DFT results

formula	space group	functional	result	experimental value
C8H12N2O6	P21/c	r²SCAN+rVV10 shifted to the HSE06 gap	refractive index at long wavelengths 1.58; electronic permittivity 2.49; refractive index at 589 nm 1.59; birefringence at long wavelengths 0.056; birefringence at 589 nm 0.056; Abbe number 51	-
C20H12FeN8Pd	P-1	r²SCAN+rVV10 shifted to the HSE06 gap	refractive index at long wavelengths 1.95; electronic permittivity 3.81; refractive index at 589 nm 2.05; birefringence at long wavelengths 0.426; birefringence at 589 nm 0.544; Abbe number 10	-
NpMg2AgO6	R3	r²SCAN shifted to the HSE06 gap + SOC	refractive index at long wavelengths 2.47; electronic permittivity 6.10; refractive index at 589 nm 2.61; birefringence at long wavelengths 0.030; birefringence at 589 nm 0.552; onset of direct absorption at 1 per μm 1.88 eV	-
Tl2AsF5	Cmcm	r²SCAN+rVV10 shifted to the HSE06 gap	refractive index at long wavelengths 1.86; electronic permittivity 3.47; refractive index at 589 nm 1.90; birefringence at long wavelengths 0.080; birefringence at 589 nm 0.088; Abbe number 29	-
GaCoBi2O6	Cm	r²SCAN+U shifted to the HSE06 gap	refractive index at long wavelengths 2.29; electronic permittivity 5.25; refractive index at 589 nm 2.40; birefringence at long wavelengths 0.078; birefringence at 589 nm 0.106; onset of direct absorption at 1 per μm 2.99 eV	-
Cs2MgFe(CN)6	Fm-3m	r²SCAN shifted to the HSE06 gap	refractive index at long wavelengths 1.74; electronic permittivity 3.02; refractive index at 589 nm 1.77; Abbe number 38; onset of direct absorption at 1 per μm 6.05 eV; computed onset above band gap 0.23 eV	-
RaFe2F7	P-1	r²SCAN+U shifted to the HSE06 gap	refractive index at long wavelengths 1.60; electronic permittivity 2.56; refractive index at 589 nm 1.63; birefringence at long wavelengths 0.021; birefringence at 589 nm 0.026; onset of direct absorption at 1 per μm 3.35 eV	-
PtRb2Te2	Immm	r²SCAN+rVV10 shifted to the HSE06 gap	refractive index at long wavelengths 2.51; electronic permittivity 6.33; refractive index at 589 nm 2.87; birefringence at long wavelengths 0.787; birefringence at 589 nm 1.231; onset of direct absorption at 1 per μm 2.47 eV	-
NaCrF6	Pnma	r²SCAN+U shifted to the HSE06 gap	refractive index at long wavelengths 1.68; electronic permittivity 2.81; refractive index at 589 nm 1.73; birefringence at long wavelengths 0.094; birefringence at 589 nm 0.110; Abbe number 16	-
Li4Mn3VP4O16	Pm	r²SCAN+U shifted to the HSE06 gap	refractive index at long wavelengths 1.68; electronic permittivity 2.84; refractive index at 589 nm 1.70; birefringence at long wavelengths 0.013; birefringence at 589 nm 0.012; Abbe number 61	-
pyrite-type zinc diselenide	-	r²SCAN shifted to the HSE06 gap	refractive index at long wavelengths 3.04; electronic permittivity 9.22; refractive index at 589 nm 3.63; onset of direct absorption at 1 per μm 2.14 eV; computed onset above band gap 0.47 eV; onset of direct absorption at 10 per μm 2.43 eV	-
magnesium hexafluorogermanate (MgGeF6)	Fm-3m	r²SCAN shifted to the HSE06 gap	refractive index at long wavelengths 1.36; electronic permittivity 1.84; refractive index at 589 nm 1.36; Abbe number 120; onset of direct absorption at 1 per μm 9.16 eV; computed onset above band gap 0.79 eV	-
aluminum nitride (AlN)	P42/mnm	r²SCAN shifted to the HSE06 gap	refractive index at long wavelengths 1.97; electronic permittivity 3.87; refractive index at 589 nm 2.00; birefringence at long wavelengths 0.021; birefringence at 589 nm 0.024; Abbe number 44	AlN (P63mc): electronic permittivity 4.6; AlN (wurtzite, P63mc): refractive index 2.2 (300 K)
Nb2UK3O9	P-3m1	r²SCAN+U shifted to the HSE06 gap	refractive index at long wavelengths 2.14; electronic permittivity 4.58; refractive index at 589 nm 2.22; birefringence at long wavelengths 0.002; birefringence at 589 nm 0.004; Abbe number 21	-
Cs2SnOS2	C2/m	r²SCAN+rVV10 shifted to the HSE06 gap	refractive index at long wavelengths 1.88; electronic permittivity 3.52; refractive index at 589 nm 1.94; birefringence at long wavelengths 0.214; birefringence at 589 nm 0.252; Abbe number 20	-
Pb2IF3	Cmcm	r²SCAN shifted to the HSE06 gap	refractive index at long wavelengths 2.02; electronic permittivity 4.07; refractive index at 589 nm 2.10; birefringence at long wavelengths 0.080; birefringence at 589 nm 0.108; Abbe number 17	-